crystal & space group & theory & net magnetic moment [μB per formula unit] \\
\hline
Zr$_{6}$TiMo$_{9}$Si$_{2}$ & P-3m1, #164 & PBE & 0.00 \\